With r²SCAN+rVV10, we obtain for Sn3Ta2SSe9 [P3m1] a unit cell volume of 365.3 Å³ and a number of formula units Z of 1.
With r²SCAN+rVV10, we obtain for InSn4Te5 [R-3m] a cell volume (hexagonal axes) of 934.8 Å³ and a number of atoms in the cell of 30.